First-principles data

Mg2N2Zn [C2/m, No. 12]
functional: r²SCAN
CBM effective mass: 0.21 m0

brizziite (NaO3Sb)
functional: r²SCAN
CBM effective mass: 0.42 m0